Calculated properties

Within rVV10, AsSe (R-3m) is found to have a cell volume (hexagonal axes) of 137.4 Å³ and a number of formula units Z of 3.

Ca2SnGeF8 (P4mm) was studied in rVV10, where its cell volume equals 171.2 Å³ and its number of atoms in the cell equals 12.

TaW5 (Cmmm) was studied in EAM (force field), where its cell volume equals 193.6 Å³ and its number of formula units Z equals 2.

Mg2Y6Ga3Si (I4mm) was studied in HISS, where its cell volume (24 atoms) equals 573.0 Å³.

PrNiSb (F-43m) was studied in r²SCAN+rVV10, where its cell volume equals 275.3 Å³ and its number of atoms in the cell equals 12.

Within DFT (PBEsol), LaLuS2 (R3m) is found to have a cell volume (hexagonal axes, Z = 3) of 261.3 Å³.

Within MACE-MPA-0 (machine-learned potential), ScInBiO2 (I4mm) is found to have a cell volume of 186.8 Å³, a number of formula units Z of 2 and a volume per atom of 18.68 Å³.

Within PET-OMat (a learned potential that was trained on PBE), at its own relaxed structure and not DFT's, hexagonal LaBr3 is found to have a cell volume (8 atoms) of 258.1 Å³.

Within DFT (PBEsol), YSi2TaO8 (I-4) is found to have a cell volume of 237.3 Å³ and a number of formula units Z of 2.

Within DFT (PBEsol), InAlSe3 (C2/m) is found to have a cell volume of 478.9 Å³ and a number of atoms in the cell of 20.

AuInI4 (P-3m1) was studied in PBE+D3(BJ), where its cell volume (12 atoms) equals 400.9 Å³ and its volume per atom equals 33.41 Å³.

La3Ni (Pnma) was studied in PET-OMATPES (a learned potential that was trained on r²SCAN), at its own relaxed structure and not DFT's, where its cell volume equals 483.5 Å³ and its number of atoms in the cell equals 16.

Within MACE-MPA-0 (machine-learned potential), TaCrC (P3m1) is found to have a cell volume (3 atoms) of 35.75 Å³.

Ag6Te2Se6BrCl (R3m) was studied in r2SCAN meta-GGA, where its cell volume (hexagonal axes) equals 1359 Å³ and its number of formula units Z equals 3.

Within PET-MAD-S 1.6 (machine-learned potential), ZrTa2WC4 (I-4m2) is found to have a cell volume (Z = 2) of 180.7 Å³ and a volume per atom of 11.30 Å³.

Within optB88-vdW, full-Heusler MnCo2Al is found to have a cell volume (Z = 4) of 183.0 Å³ and a volume per atom of 11.44 Å³.

Within MACE-MPA-0 (machine-learned potential), Hf2W3Mn (R-3m) is found to have a cell volume (hexagonal axes) of 314.8 Å³ and a number of formula units Z of 3.

W was studied in DFT (PBE), where its cell volume equals 32.23 Å³, its number of atoms in the cell equals 2 and its volume per atom equals 16.12 Å³.

Within r2SCAN meta-GGA, Rb2TeBr3Cl3 (Cm) is found to have a cell volume of 600.5 Å³ and a number of formula units Z of 2.

Lu5IrPb2 (I4/mcm) was studied in r2SCAN meta-GGA, where its cell volume (Z = 4) equals 824.6 Å³.

Within r2SCAN meta-GGA, Al3Rh2 (P-3m1) is found to have a cell volume of 76.35 Å³, a number of atoms in the cell of 5 and a volume per atom of 15.27 Å³.

C4H4Li2O6 (P21/c) was studied in r²SCAN+rVV10, where its cell volume (Z = 2) equals 281.0 Å³.

Within r²SCAN+rVV10, Cs2HgTe4 (I-42d) is found to have a cell volume of 1276 Å³, a number of formula units Z of 4 and a volume per atom of 45.58 Å³.

Within PET-OMat-S (machine-learned potential), ZrPd6In (P4/mmm) is found to have a cell volume of 131.2 Å³ and a number of formula units Z of 1.

Within HISS, SnSi4C (Imm2) is found to have a cell volume (12 atoms) of 218.3 Å³ and a volume per atom of 18.20 Å³.

Within rigid-ion Morse (force field), Mg2SnSiO6 (R3) is found to have a cell volume (hexagonal axes) of 309.5 Å³, a number of formula units Z of 3 and a volume per atom of 10.32 Å³.

Ti2WAl (P4/mmm) was studied in r2SCAN meta-GGA, where its cell volume (Z = 1) equals 64.40 Å³.

MnGa (I41/amd) was studied in r2SCAN meta-GGA, where its cell volume (8 atoms) equals 112.7 Å³.

Ta7Fe6 (R-3m) was studied in r2SCAN meta-GGA, where its cell volume (hexagonal axes, Z = 3) equals 578.4 Å³ and its volume per atom equals 14.83 Å³.

PtSn4 (Ccce) was studied in DFT (PBEsol), where its cell volume (20 atoms) equals 468.9 Å³.

CrAs (P63/mmc) was studied in MACE-MPA-0 (machine-learned potential), where its cell volume equals 65.97 Å³ and its number of atoms in the cell equals 4.

ScInAlGaN4 (Pm) was studied in PET-MAD-S 1.6+D3(BJ) (machine-learned potential), where its cell volume equals 101.0 Å³, its number of formula units Z equals 1 and its volume per atom equals 12.62 Å³.